First-principles data

Formula & Symmetry & Case & Method & Remark & Result \\
\hline
ScNbC$_{2}$ (scandium niobium carbide) & P6$_{3}$/mmc, hexagonal & (11$\bar{2}$0)-oriented surface, 4.8 Å thin film & HSE03 & - & N(E) within ~0.2 eV of E$_{F}$ 0.389 states/eV per atom \\
V-Co-Ni compound V$_{2}$Co$_{3}$Ni & Cmmm, orthorhombic & at p = 5 GPa & DFT (PBEsol) & - & N(E) within ~0.2 eV of E$_{F}$ 1.141 states/eV per atom \\
La-Au-Cu compound La$_{2}$AuCu & Fm$\bar{3}$m, cubic & - & BEEF-vdW & - & N(E) within ~0.2 eV of E$_{F}$ 0.999 states/eV per atom; mean carrier speed at the Fermi energy 3.475 10⁵ m/s; G$_{H}$ 18.35 GPa; Hill-averaged Young's modulus 49.73 GPa; stiffness matrix element C11 77.93 GPa; stiffness matrix element C12 46.67 GPa \\
Pb$_{2}$TiNbO$_{6}$ (lead titanium niobium oxide) & P4/mmm, tetragonal & - & HISS & - & N(E) within ~0.2 eV of E$_{F}$ 0.198 states/eV per atom \\
Ti2Cr & Cmcm & at 2 GPa & hybrid DFT (HSE06) & - & N(E) within ~0.2 eV of E$_{F}$ 0.862 states/eV per atom \\
Y3CoC4 & C2/m & on the lattice of Ca3CoC4 & HSEsol & - & N(E) within ~0.2 eV of E$_{F}$ 0.268 states/eV per atom \\
Ca-Sc-Au compound Ca$_{3}$ScAu$_{4}$ & P4/mmm, tetragonal & under biaxial strain of -3% in the (001) plane & vdW-DF-cx & - & N(E) within ~0.2 eV of E$_{F}$ 0.697 states/eV per atom \\
ordered Zr$_{1.5}$Ti$_{0.5}$CSn & P3m1, trigonal & under uniaxial strain of +1.2% in the [11$\bar{2}$0] direction & mTASK & - & N(E) within ~0.2 eV of E$_{F}$ 0.379 states/eV per atom \\
ordered AlSb$_{0.75}$As$_{0.25}$ & R$\bar{3}$m, rhombohedral & - & r2SCAN+SOC & - & N(E) within ~0.2 eV of E$_{F}$ 0.404 states/eV per atom \\
Au-Ag-Zn compound Au$_{2}$AgZn & P4/mmm, tetragonal & - & PBEsol+SOC & - & N(E) within ~0.2 eV of E$_{F}$ 0.283 states/eV per atom \\
YRh$_{3}$B$_{2}$ (yttrium rhodium boride) & P6/mmm, hexagonal & - & SOGGA & - & N(E) within ~0.2 eV of E$_{F}$ 0.383 states/eV per atom \\
BaP (barium phosphide) & P$\bar{6}$m2, hexagonal & cell parameters taken from CaP & hybrid DFT (HSE06) & - & N(E) within ~0.2 eV of E$_{F}$ 0.044 states/eV per atom \\
Ta-Rh-In compound Ta$_{4}$Rh$_{5}$In & P4/mmm, tetragonal & (101)-oriented surface, 8.5 Å thin film & r2SCAN+SOC & - & N(E) within ~0.2 eV of E$_{F}$ 0.780 states/eV per atom \\
Sc-Ag-Zn compound Sc$_{4}$AgZn$_{5}$ & P4/mmm, tetragonal & (110)-oriented surface, 4.6 Å thin film & DFT (r2SCAN) & - & N(E) within ~0.2 eV of E$_{F}$ 0.970 states/eV per atom \\
V-Cr compound V$_{11}$Cr & Cmmm, orthorhombic & (010)-oriented surface, 6.3 Å thin film & DFT (LDA) & - & N(E) within ~0.2 eV of E$_{F}$ 1.587 states/eV per atom \\
Mg-Rh-Bi compound Mg$_{5}$Rh$_{6}$Bi & Cmmm, orthorhombic & (010)-oriented surface, 13.2 Å thin film & DFT (PBEsol) & - & N(E) within ~0.2 eV of E$_{F}$ 0.462 states/eV per atom \\
Sr-Ag-Bi compound SrAgBi & I4$_{1}$md, tetragonal & at p = 1 GPa & DFT (r2SCAN) & - & N(E) within ~0.2 eV of E$_{F}$ 0.197 states/eV per atom \\
W-Ni-Zn compound WNi$_{3}$Zn$_{2}$ & P4/mmm, tetragonal & (101)-oriented surface, 12.9 Å thin film & AM05 & - & N(E) within ~0.2 eV of E$_{F}$ 0.580 states/eV per atom \\
Au-Pb compound AuPb & P6$_{3}$/mmc, hexagonal & cell parameters taken from AuSn & optB88-vdW & - & N(E) within ~0.2 eV of E$_{F}$ 0.315 states/eV per atom; mean carrier speed at the Fermi energy 12.50 10⁵ m/s; G$_{H}$ 17.19 GPa; Hill-averaged Young's modulus 48.51 GPa; stiffness matrix element C11 103.3 GPa; stiffness matrix element C12 89.23 GPa \\
Sr-Ru-Ga compound SrRuGa & P4/nmm, tetragonal & - & DFT (LDA) & - & N(E) within ~0.2 eV of E$_{F}$ 0.742 states/eV per atom \\
Ru-Fe-Al compound Ru$_{2}$FeAl & Fm$\bar{3}$m, cubic & under biaxial strain of -1.6% in the (110) plane & HISS & not the ground state & N(E) within ~0.2 eV of E$_{F}$ 0.496 states/eV per atom; spin polarization P close to the Fermi level 4.76 %; largest single-site spin moment (m$_{max}$) 3.459 μ_B \\
LuPt$_{2}$Si$_{2}$ (lutetium platinum silicide) & I4/mmm, tetragonal & - & HSEsol & - & N(E) within ~0.2 eV of E$_{F}$ 0.433 states/eV per atom \\
cerium disilicide & I4$_{1}$/amd, tetragonal & (110)-oriented surface, 5.7 Å thin film & r2SCAN+SOC & doubtful: the average over energy may be far from the value at the Fermi level itself, and can even change the other way & N(E) within ~0.2 eV of E$_{F}$ 2.336 states/eV per atom \\
Ti-Zn-Al compound Ti$_{2}$ZnAl & P4/mmm, tetragonal & (110)-oriented surface, 9.9 Å thin film & hybrid DFT (HSE06) & - & N(E) within ~0.2 eV of E$_{F}$ 0.751 states/eV per atom \\